Ga₄TiO₈ (C2/m, #12), conduction electrons by HSE06+SOC -> maximum power factor per unit relaxation time (PF/τ) at 300 K 11 ×10¹⁰ W/(m K² s), maximum power factor per unit relaxation time (PF/τ) at 600 K 18 ×10¹⁰ W/(m K² s), maximum power factor per unit relaxation time (PF/τ) at 900 K 21 ×10¹⁰ W/(m K² s)
Ge4TeSe3 (Pmn21), electrons by r2SCAN+SOC (remark: The undoped crystal's own electrons and holes change the coefficient by 10 μV/K or more up to 10¹⁸ per cm³ at 600 K and up to 10¹⁹ at 900 K, and the second set's often at heavier doping and lower temperature too. Those values, of which some even have their sign reversed, hang on the gap, and on giving electrons and holes the same relaxation time. r2SCAN usually makes a gap too narrow. HSE06 gives these bands a gap of 0.81 eV) -> peak thermoelectric power factor per relaxation time at 300 K for a thermopower magnitude of 100 μV/K or more 10 ×10¹⁰ W/(m K² s)